First-principles data

Q: What does r2SCAN meta-GGA give for SrNd2B15H2 (space group I4/mmm)?
A: The unit cell volume is 809.6 Å³ and the number of formula units Z is 4.

Task: estimate the PET-MAD-S 1.6 (machine-learned potential) result for TaWMo$_{2}$N$_{4}$ (space group Pmm2).
Answer: unit cell volume 82.24 Å³ and number of formula units Z 1

Q: What does DFT (PBEsol) give for Ga$_{2}$InPAs$_{2}$ (space group Imm2)?
A: The unit cell volume (Z = 2) is 282.1 Å³ and the volume per atom is 23.51 Å³.

Task: estimate the MACE-MPA-0 (machine-learned potential) result for AlBN$_{2}$ (space group R3m).
Answer: unit cell volume (hexagonal axes, 12 atoms) 99.69 Å³

Task: estimate the r2SCAN+SOC result for Zr$_{2}$In$_{2}$C (space group R$\bar{3}$m).
Answer: unit cell volume (hexagonal axes) 302.4 Å³ and number of formula units Z 3

Q: What does r2SCAN+rVV10 give for B2 CoAl?
A: The unit cell volume is 22.35 Å³ and the number of atoms in the cell is 2.

Task: estimate the r2SCAN meta-GGA result for ScMg$_{3}$B$_{8}$ (space group P6/mmm).
Answer: unit cell volume (Z = 1) 115.8 Å³

Q: What does r2SCAN+rVV10 give for K$_{2}$NpO$_{2}$Cl$_{4}$ (space group C2/m)?
A: The unit cell volume (Z = 2) is 428.8 Å³ and the volume per atom is 23.82 Å³.

Q: What does r2SCAN meta-GGA give for Sc$_{4}$ZrN$_{4}$ (space group C2/m)?
A: The unit cell volume is 233.5 Å³, the number of atoms in the cell is 18 and the volume per atom is 12.97 Å³.

Q: What does SevenNet-l3i5 (machine-learned potential) give for Ba$_{2}$SrCaSe$_{3}$S (space group P1)?
A: The unit cell volume (16 atoms) is 514.3 Å³.

Task: estimate the DFT (PBEsol) result for α-cristobalite SiO2 (space group P41212).
Answer: unit cell volume 177.6 Å³, number of atoms in the cell 12 and volume per atom 14.80 Å³

Q: What does r2SCAN meta-GGA give for intermetallic CeCu2Pb2 (space group I4/mmm, tetragonal)?
A: The unit cell volume is 230.0 Å³, the number of atoms in the cell is 10 and the volume per atom is 23.00 Å³.

Q: What does r2SCAN+U give for Tl$_{6}$TeO$_{6}$ (space group R$\bar{3}$)?
A: The unit cell volume (hexagonal axes, Z = 3) is 759.7 Å³ and the volume per atom is 19.48 Å³.

Task: estimate the PET-OMat-S (machine-learned potential) result for Ir$_{3}$ZnN (space group Pm$\bar{3}$m).
Answer: unit cell volume 67.95 Å³ and number of atoms in the cell 5

Task: estimate the DFT (PBEsol) result for LaScP (space group I4/mmm).
Answer: unit cell volume 270.9 Å³, number of atoms in the cell 12 and volume per atom 22.57 Å³

Q: What does r2SCAN meta-GGA give for Zn$_{3}$P$_{2}$ (space group Pn$\bar{3}$m)?
A: The unit cell volume (10 atoms) is 180.1 Å³ and the volume per atom is 18.01 Å³.

Task: estimate the AM05 result for TaMo$_{3}$ (space group Cmmm).
Answer: unit cell volume 126.3 Å³, number of formula units Z 2 and volume per atom 15.78 Å³

Task: estimate the DFT (PBE) result for Al$_{2}$Nb$_{6}$O$_{11}$ (space group P$\bar{3}$m1).
Answer: unit cell volume (19 atoms) 226.7 Å³

Task: estimate the SevenNet-0 (machine-learned potential) result for Rh$_{3}$Co$_{4}$Pt (space group Pmm2).
Answer: unit cell volume (8 atoms) 103.2 Å³

Q: What does r2SCAN+D3(BJ) give for SbSeI (space group P63mc)?
A: The unit cell volume is 197.3 Å³, the number of atoms in the cell is 6 and the volume per atom is 32.89 Å³.

Task: estimate the DFT-LDA result for Ba2MgZnAl (space group Cm).
Answer: unit cell volume 286.9 Å³ and number of atoms in the cell 10

Q: What does DFT (PBEsol) give for CsZnBr$_{3}$ (space group C2/m)?
A: The unit cell volume (Z = 4) is 700.2 Å³.

Task: estimate the r2SCAN meta-GGA result for V$_{5}$CuSi$_{2}$ (space group P$\bar{4}$m2).
Answer: unit cell volume (Z = 1) 101.3 Å³

Q: What does DFT (PBEsol) give for VNbS4 (space group Cmmm)?
A: The unit cell volume (12 atoms) is 218.7 Å³.